{"compound": "Zr4Bi2Sb", "space_group": "I-42d", "method": "r²SCAN", "states at the Fermi level [per eV per atom]": 0.63}
{"compound": "CuNi2Te3", "space_group": "P21/m", "method": "r2SCAN+rVV10", "states at the Fermi level [per eV per atom]": 0.53}
{"compound": "Y3Al2Sn4", "space_group": "C2/m", "method": "r²SCAN", "states at the Fermi level [per eV per atom]": 0.36}
{"compound": "Y2RhIrAl", "space_group": "Imm2", "method": "r²SCAN", "states at the Fermi level [per eV per atom]": 0.49}
{"compound": "Ag4ZnAl", "space_group": "Cmmm", "method": "r²SCAN", "states at the Fermi level [per eV per atom]": 0.24}
{"compound": "Sc3Te2", "space_group": "Pnma", "method": "r²SCAN", "states at the Fermi level [per eV per atom]": 0.42}
{"compound": "Cu2Cr3NbS8", "space_group": "Pmna", "method": "r²SCAN", "states at the Fermi level [per eV per atom]": 0.019}
{"compound": "BaMg8Al4", "space_group": "I4/mmm", "method": "r²SCAN", "states at the Fermi level [per eV per atom]": 0.37}
{"compound": "Y4AuTe2S", "space_group": "P2/m", "method": "r2SCAN+rVV10", "states at the Fermi level [per eV per atom]": 0.55}
{"compound": "Hf3Rh2Pd", "space_group": "Cmmm", "method": "r²SCAN", "states at the Fermi level [per eV per atom]": 0.86}
{"compound": "Ca3Mg2Au3", "space_group": "P63/mcm", "method": "r²SCAN", "states at the Fermi level [per eV per atom]": 0.56}
{"compound": "Sr2RhPt3Zn4", "space_group": "P-4m2", "method": "r²SCAN", "states at the Fermi level [per eV per atom]": 0.29}
{"compound": "MnPd3Al2", "space_group": "P4/mmm", "method": "r²SCAN", "states at the Fermi level [per eV per atom]": 0.34}
{"compound": "Cs3Rb2UO6", "space_group": "C2/m", "method": "r²SCAN", "states at the Fermi level [per eV per atom]": 0.24}
{"compound": "Sr2Pd6ZnB", "space_group": "R-3m", "method": "r²SCAN", "states at the Fermi level [per eV per atom]": 0.28}
{"compound": "C9H13EuN4O9", "space_group": "P-1", "method": "r2SCAN+rVV10", "states at the Fermi level [per eV per atom]": 0.15}
{"compound": "La2RhAg", "space_group": "R3m", "method": "r²SCAN", "states at the Fermi level [per eV per atom]": 0.48}
{"compound": "NiTeSe", "space_group": "Cm", "method": "r2SCAN+rVV10", "states at the Fermi level [per eV per atom]": 0.42}
{"compound": "SrPdZrTe3", "space_group": "P21/m", "method": "r2SCAN+rVV10", "states at the Fermi level [per eV per atom]": 0.10}
{"compound": "Ti2Fe3Si", "space_group": "P63/mmc", "method": "r²SCAN", "states at the Fermi level [per eV per atom]": 0.36}
{"compound": "MgHfPd2Cu2Al2", "space_group": "P-4m2", "method": "r²SCAN", "states at the Fermi level [per eV per atom]": 0.38}
{"compound": "cubic ZrAl3", "method": "r²SCAN", "states at the Fermi level [per eV per atom]": 0.42}
{"compound": "Y3Mg4Cu2", "space_group": "C2/m", "method": "r²SCAN", "states at the Fermi level [per eV per atom]": 0.61}
{"compound": "Ti2NbAuN", "space_group": "P4/mmm", "method": "r²SCAN", "states at the Fermi level [per eV per atom]": 0.47}
{"compound": "Ti2BiN", "space_group": "P63/mmc", "method": "r²SCAN", "states at the Fermi level [per eV per atom]": 0.45}
{"compound": "Sc2CoPdGa4", "space_group": "Amm2", "method": "r²SCAN", "states at the Fermi level [per eV per atom]": 0.47}
{"compound": "Sc2IrPt3Si4", "space_group": "P-4m2", "method": "r²SCAN", "states at the Fermi level [per eV per atom]": 0.38}
{"compound": "VMn4Ga3", "space_group": "P4/mmm", "method": "r²SCAN", "states at the Fermi level [per eV per atom]": 0.32}
{"compound": "La2Ni3PtSb4", "space_group": "P-4m2", "method": "r²SCAN", "states at the Fermi level [per eV per atom]": 0.39}
{"compound": "Sc3CoAu", "space_group": "Fmmm", "method": "r²SCAN", "states at the Fermi level [per eV per atom]": 0.64}
{"compound": "Y3PdAg2In3", "space_group": "P-62m", "method": "r²SCAN", "states at the Fermi level [per eV per atom]": 0.49}
{"compound": "CaLa5Ga3", "space_group": "P63/mcm", "method": "r²SCAN", "states at the Fermi level [per eV per atom]": 0.84}